DFT results

[DFT (LDA)] rhombohedral perovskite potassium niobate (remark: doubtful): hole mass (harmonic mean over directions) = 1.418 m_e
[DFT (r2SCAN)] tetragonal PdRh3Ca2As4 [P-4m2]: resistivity times mean free path along worst axis = 30.9 ×10⁻¹⁶ Ω m²
[DFT (r2SCAN)] tetragonal Mg4SSe2Te [P-4m2], uniaxial strain ∥ [110]: -1.6%: energy relative to the unstrained cell = 0.626 meV/atom, uniaxial stress, positive in tension = -0.451 GPa
[hybrid DFT (HSE06)] monoclinic Pa2Li3NaSe6 [C2/m]: calculated band gap = 1.92 eV
[DFT (r2SCAN)] monoclinic PtY6Se5 [C2/m]: plasma frequency = 1.52 eV, rms Fermi velocity = 2.98 ×10⁵ m/s, resistivity times mean free path = 67.2 ×10⁻¹⁶ Ω m², lowest plasma frequency = 1.42 eV, highest plasma frequency = 1.67 eV, resistivity times mean free path along best axis = 55.7 ×10⁻¹⁶ Ω m²
[r2SCAN + spin-orbit coupling] monoclinic V2MnBaO8 [C2/m]: spin magnetisation = 0.20 T
[MS2] FeSi [P21/c]: calculated band gap = 0.00 eV [measured: FeSi (B20, P213): band gap 0.05 eV (at low temperature, approximate)]
[DFT (r2SCAN)] Hf2Co2Zn [Immm]: formation energy = -0.29 eV/atom
[HSE06 + spin-orbit coupling] tetragonal PtFeTi2Sb2 [I-42d], holes: Seebeck coefficient at 300 K (doping 1e+18 per cm³) = 597 μV/K, Seebeck coefficient at 300 K (doping 1e+19 per cm³) = 406 μV/K, Seebeck coefficient at 300 K (doping 1e+20 per cm³) = 249 μV/K, Seebeck coefficient at 300 K (doping 1e+21 per cm³) = 121 μV/K
[DFT (r2SCAN)] (10-1)-oriented monoclinic BiCaO2F surface [P2_1/m], terminated by O over CaBi: surface energy = 0.40 J/m2
[r2SCAN+SOC] tetragonal In2Cu2Ag2TiZr [P-4m2]: density of states within about 0.2 eV of the Fermi level = 0.443 states/eV per atom
[DFT (r2SCAN)] triclinic Zr3S [P1], neutral interstitial argon (Ar_i), 32-atom host supercell: largest shift of a host atom = 2.245 Å
[HSE06 + spin-orbit coupling] orthorhombic ZrZnSr2S5 [Cmc2_1], holes: highest power factor over relaxation time (300 K) = 5.7 ×10¹⁰ W/(m K² s), highest power factor over relaxation time (600 K) = 14 ×10¹⁰ W/(m K² s)
[DFT (r2SCAN)] tetragonal Pd2NiMg3 [P4/mmm] (remark: metallic, and in good metals electrons carry most of the heat): bulk over shear modulus = 3.23, longitudinal sound speed = 4.75 km/s, transverse sound speed = 2.22 km/s, mean sound speed = 2.50 km/s, Debye temperature = 302 K, minimum lattice thermal conductivity = 0.84 W/(m K)
[r2SCAN shifted to the HSE06 gap] monoclinic TlRb2F3 [C2/m]: refractive index at long wavelengths = 1.64, electronic permittivity = 2.68, refractive index at 589 nm = 1.66, birefringence at long wavelengths = 0.009, birefringence at 589 nm = 0.012, Abbe number = 33
[r2SCAN+U] triclinic chromium(II) phosphate [P-1]: elastic constant (C24) = 10.5 GPa, elastic constant (C25) = 14.4 GPa, elastic constant (C26) = -44.4 GPa, elastic constant (C34) = 41.1 GPa, elastic constant (C35) = 27.1 GPa, elastic constant (C36) = -9.9 GPa